Simulation summary

At the r2SCAN+rVV10 level, CsInSb (C2/m) shows an occupied Sb 5s band center relative to the valence band maximum of -8.98 eV, a Sb 5p PDOS per atom integrated over occupied states of 3.9 and an occupied Sb 5p band center relative to the valence band maximum of -2.11 eV.
At the r2SCAN+rVV10 level, KBiCuBr₅ (C2/c) shows an occupied Cu 3d band center relative to the valence band maximum of -0.64 eV, a Br 4p PDOS per atom integrated over occupied states of 5.5 and an occupied Br 4p band center relative to the valence band maximum of -3.10 eV.